{"compound": "GaBaSiH", "space_group": "P3m1", "method": "DFT (PBE)", "total magnetic moment [μB per formula unit]": 0.00}
{"compound": "SnGaMn", "space_group": "I4mm", "method": "PBEsol+SOC", "magnetic moment [μB per formula unit]": 0.00}
{"compound": "C4N4S3", "space_group": "Pbcn", "method": "r2SCAN+rVV10", "magnetic moment per formula unit [μB]": 0.00}
{"compound": "FeOCl", "space_group": "Pmmn", "method": "PBE+D3", "remark": "D3 may have made this false; in its own antiferromagnetic order", "magnetic moment [μB per formula unit]": 0.00}
{"compound": "Al2Fe7", "space_group": "P-3m1", "method": "HSE03", "total magnetic moment [μB/formula unit]": 19.17}
{"compound": "NiFe3Mo6N2", "space_group": "P2_1", "method": "DFT (r2SCAN)", "net moment [μB/formula unit]": 7.90}
{"compound": "SnAu2BaS4", "space_group": "Pban", "method": "DFT (r2SCAN)", "total magnetic moment [μB per formula unit]": 0.00}
{"compound": "WSiP3", "space_group": "R-3m", "method": "rev-vdW-DF2", "total magnetic moment per formula unit [μB]": 0.00}
{"compound": "SnLuSbO6", "space_group": "Pna2_1", "method": "DFT (r2SCAN)", "total spin moment [μB per formula unit]": 0.00}
{"compound": "Zr3K2Se6", "space_group": "C2/m", "method": "DFT (PBE)", "magnetic moment per formula unit [μB]": 0.00}
{"compound": "Ta2WSiTe6", "space_group": "Pnma", "method": "r2SCAN+rVV10", "net magnetic moment per f.u. [Bohr magnetons]": 0.00}
{"compound": "FeSrO2", "space_group": "Cmcm", "method": "r2SCAN+rVV10", "remark": "other calculations of this phase find no net moment", "total spin moment [μB/formula unit]": 4.00}
{"compound": "L12 CrPd3", "space_group": "Pm-3m", "method": "SCAN+rVV10", "remark": "not the ground state", "magnetic moment [μB/formula unit]": 3.13}
{"compound": "GaMn4SiC2", "space_group": "P-6m2", "method": "DFT (r2SCAN)", "net magnetic moment per f.u. [Bohr magnetons]": 0.00}
{"compound": "CaNaF3", "space_group": "P6_3/mmc", "method": "hybrid DFT (HSE06)", "magnetic moment per formula unit [μB]": 0.00}
{"compound": "TiKCl3", "space_group": "P6_3/mmc", "method": "DFT (r2SCAN)", "remark": "doubtful; other calculations of this phase find no net moment", "net magnetic moment [μB/formula unit]": 1.17}